{"compound": "Ni4CoLa", "space_group": "Cmmm", "method": "DFT (r2SCAN)", "magnetic moment per formula unit [μB]": 3.21}
{"compound": "CoBrCl", "space_group": "P2221", "method": "r²SCAN+rVV10", "magnetic moment per formula unit [μB]": 0.00}
{"compound": "NiFe3B2", "space_group": "Fmm2", "method": "DFT (PBEsol)", "magnetic moment per formula unit [μB]": 6.07}
{"compound": "VGaO3", "space_group": "Cmcm", "method": "r²SCAN+U", "magnetic moment per formula unit [μB]": 0.00}
{"compound": "AgBC4N4", "space_group": "P-43m", "method": "DFT (r2SCAN)", "magnetic moment per formula unit [μB]": 0.00}
{"compound": "AlScCO", "space_group": "P-3m1", "method": "DFT (r2SCAN)", "magnetic moment per formula unit [μB]": 0.00}
{"compound": "ErCu2Si2", "space_group": "I4/mmm", "method": "hybrid DFT (HSE06)", "remark": "other calculations of this phase find no net moment", "magnetic moment per formula unit [μB]": 2.50}
{"compound": "AmP", "space_group": "Fm-3m", "method": "DFT (PBEsol)", "magnetic moment per formula unit [μB]": 6.00}
{"compound": "TiNbO4", "space_group": "I-4m2", "method": "DFT (PBEsol)", "magnetic moment per formula unit [μB]": 0.61}
{"compound": "C15 Cr2Zr", "space_group": "Fd-3m", "method": "rVV10", "magnetic moment per formula unit [μB]": 0.00}
{"compound": "Pt2NiSi3", "space_group": "Pnma", "method": "DFT (r2SCAN)", "magnetic moment per formula unit [μB]": 0.00}
{"compound": "FeRbS2", "space_group": "C2/c", "method": "r²SCAN0", "magnetic moment per formula unit [μB]": 0.00}
{"compound": "Sn4Cu4La3", "space_group": "Immm", "method": "DFT (r2SCAN)", "magnetic moment per formula unit [μB]": 0.00}
{"compound": "MoMgK4N4", "space_group": "I222", "method": "DFT (PBEsol)", "magnetic moment per formula unit [μB]": 0.00}
{"compound": "Pd2Mn3Ca", "space_group": "P6/mmm", "method": "DFT (r2SCAN)", "magnetic moment per formula unit [μB]": 0.00}
{"compound": "Cu3Au-type Ni3Mn", "method": "r²SCAN+SOC", "magnetic moment per formula unit [μB]": 5.50}